Simulation summary

Mg2TiN2 [P-3m1] | r2SCAN with the coupling to phonons | Sommerfeld constant from r2SCAN with any spin-orbit coupling correction included 5.30 mJ/(mol K²)
Ca8Mg [I4/mmm] | r2SCAN with the coupling to phonons | Sommerfeld constant from r2SCAN with any spin-orbit coupling correction included 25.85 mJ/(mol K²)
Sc6S5 [C2/m] | r2SCAN with the coupling to phonons | Sommerfeld constant from r2SCAN with any spin-orbit coupling correction included 16.65 mJ/(mol K²)
Sc2ZnN [Cmcm] | r2SCAN with the coupling to phonons | Sommerfeld constant from r2SCAN with any spin-orbit coupling correction included 5.90 mJ/(mol K²)
TiAlGe [Cmcm] | r2SCAN with the coupling to phonons | Sommerfeld constant from r2SCAN with any spin-orbit coupling correction included 3.56 mJ/(mol K²)
MgAl7 [Fm-3m], spin-orbit: if heavy | r2SCAN with the coupling to phonons | Sommerfeld constant from r2SCAN with any spin-orbit coupling correction included 8.41 mJ/(mol K²)
La5Zn2O2 [Ima2] | r2SCAN with the coupling to phonons | Sommerfeld constant from r2SCAN with any spin-orbit coupling correction included 18.40 mJ/(mol K²)
TaNi5Cu2 [I4/mmm] | Eliashberg theory (on r2SCAN's linear response, with PBEsol's spin-orbit correction) | Sommerfeld constant from r2SCAN with any spin-orbit coupling correction included 8.98 mJ/(mol K²) | anisotropic Eliashberg T_c (r2SCAN, with any spin-orbit correction) 0.0 K | λ_e-ph 0.15 | superconducting transition temperature from isotropic Eliashberg theory 0.0 K | electron–phonon coupling constant times mean square phonon energy (r2SCAN, including any spin–orbit correction) 73 meV² | ω_log (r2SCAN, with any SOC correction) 19.9 meV
Sc3SeS2 [P-3m1], spin-orbit: if heavy | r2SCAN with the coupling to phonons | Sommerfeld constant from r2SCAN with any spin-orbit coupling correction included 13.21 mJ/(mol K²)
Y3S4 [Cmmm] | r2SCAN with the coupling to phonons | Sommerfeld constant from r2SCAN with any spin-orbit coupling correction included 4.78 mJ/(mol K²)
ScMgNb [P4/nmm], spin-orbit: if heavy | r2SCAN with the coupling to phonons | Sommerfeld constant from r2SCAN with any spin-orbit coupling correction included 7.07 mJ/(mol K²)
AlB2-type yttrium diboride | r2SCAN with the coupling to phonons | Sommerfeld constant from r2SCAN with any spin-orbit coupling correction included 2.84 mJ/(mol K²)
Ni5Si3 [P6_3/mcm] | r2SCAN with the coupling to phonons | Sommerfeld constant from r2SCAN with any spin-orbit coupling correction included 9.07 mJ/(mol K²)
SrLa2Ga6 [P6/mmm] | r2SCAN with the coupling to phonons | Sommerfeld constant from r2SCAN with any spin-orbit coupling correction included 17.32 mJ/(mol K²)